Computed values

Crystal, Method, Result
Pm-3m NbRh3(111) on C2/m In2Si2O7(110), r²SCAN+rVV10, closest atomic contact across the interface 1.99 Å; dipole potential step across the interface 0.102 eV
"MgAg(100) covered by TaAs(001), fit 2", r²SCAN+rVV10, closest atomic contact across the interface 2.67 Å; junction contact potential 0.219 eV
As2S3(010) covered by MoP(10-11), r²SCAN+rVV10, closest atomic contact across the interface 2.38 Å; dipole potential step across the interface -0.68 eV
"Ba2NF(0001) covered by TiAl(110), fit 2", r²SCAN+rVV10, closest atomic contact across the interface 1.95 Å; dipole potential step across the interface 1.52 eV
BaMg2Sb2(10-11) covered by ZrC(100), r²SCAN+rVV10, closest atomic contact across the interface 2.15 Å; dipole potential step across the interface 1.08 eV
GaP(110) covered by Nb2AlC(0001), r²SCAN+rVV10, closest atomic contact across the interface 2.49 Å; dipole potential step across the interface 0.267 eV
CaGa4O7(100) covered by RuO2(101), r²SCAN+rVV10, closest atomic contact across the interface 1.88 Å; dipole potential step across the interface 0.276 eV
IrGe4(0001) covered by PdTe2(0001), r²SCAN+rVV10, closest atomic contact across the interface 2.57 Å
RbI(100) covered by PtAl(100), r²SCAN+rVV10, closest atomic contact across the interface 2.97 Å; dipole potential step across the interface 1.44 eV
I4/mcm Mo2B(101) on Pmc21 AlGaN2(100) [wurtzite (11-20)], r²SCAN+rVV10, closest atomic contact across the interface 1.45 Å; dipole potential step across the interface -0.04 eV
Ca2Nb2O7(110) covered by Na(110), r²SCAN+rVV10, closest atomic contact across the interface 2.19 Å; dipole potential step across the interface -0.373 eV
Cmcm HfSi2(010) on P42/nmc HfO2(001), r²SCAN+rVV10, closest atomic contact across the interface 2.08 Å; dipole potential step across the interface 0.0158 eV
F-43m GaN(110) on Fdd2 Ba3P4(100), r²SCAN+rVV10, closest atomic contact across the interface 1.81 Å
BaO2(001) covered by Cr2AlC(0001), r²SCAN+rVV10, closest atomic contact across the interface 1.84 Å; dipole potential step across the interface -0.32 eV
Ga2AsP(100) [zincblende (110)] covered by Ti3Se4(10-10), r²SCAN+rVV10, closest atomic contact across the interface 2.42 Å; dipole potential step across the interface -0.957 eV
Fdd2 Y3Ge5(011) on Fm-3m CrN(100), r²SCAN+rVV10, closest atomic contact across the interface 1.96 Å; dipole potential step across the interface 0.69 eV
MgSb2O6(100) covered by TiRu(100), r²SCAN+rVV10, closest atomic contact across the interface 1.80 Å; dipole potential step across the interface -2.03 eV
P63/mmc Zr(0001) on I-42d CuAlSe2(101), r²SCAN+rVV10, closest atomic contact across the interface 2.65 Å; dipole potential step across the interface 0.277 eV
"InP(100) covered by GaSb(100), fit 2", r²SCAN+rVV10, minimum atom–atom separation across the interface 2.39 Å
MnSe(100) covered by hexagonal NbN(10-11), r²SCAN+rVV10, closest atomic contact across the interface 2.15 Å; dipole potential step across the interface -0.343 eV
triclinic HfZrO4(001) [baddeleyite (001)] covered by NbB(010), r²SCAN+rVV10, closest atomic contact across the interface 1.97 Å; dipole potential step across the interface -0.332 eV
LiTa3O8(010) covered by TbTe(100), r²SCAN+rVV10, closest atomic contact across the interface 2.19 Å; dipole potential step across the interface -1.00 eV
rhombohedral BaTiO3(11-20) covered by YSe(100), r²SCAN+rVV10, closest atomic contact across the interface 2.10 Å; dipole potential step across the interface -1.00 eV
AgIn5Se8(001) covered by In(001), r²SCAN+rVV10, closest atomic contact across the interface 2.78 Å; dipole potential step across the interface -0.661 eV
InGaN2(100) [wurtzite (11-20)] covered by Mo2GaC(0001), r²SCAN+rVV10, closest atomic contact across the interface 2.08 Å; dipole potential step across the interface 1.01 eV
BeS(110) covered by ScAl3(110), r²SCAN+rVV10, closest atomic contact across the interface 2.43 Å; dipole potential step across the interface -1.00 eV
Im-3m Na(100) on Fm-3m PbSe(100), r²SCAN+rVV10, closest atomic contact across the interface 2.79 Å
Ag2SiO3(001) covered by ThTe(110), r²SCAN+rVV10, closest atomic contact across the interface 2.12 Å; dipole potential step across the interface -1.79 eV
Cs2ZrCl6(111) covered by Ag(111), r²SCAN+rVV10, closest atomic contact across the interface 3.20 Å; dipole potential step across the interface 0.892 eV
NaI(100) covered by YPt3(100), r²SCAN+rVV10, closest atomic contact across the interface 2.81 Å
"YCuO2(10-10) covered by NiSb(10-10), fit 2", r²SCAN+rVV10, closest atomic contact across the interface 2.61 Å; dipole potential step across the interface 0.414 eV
BPO4(100) covered by YSb(100), r²SCAN+rVV10, closest atomic contact across the interface 2.48 Å; dipole potential step across the interface 0.976 eV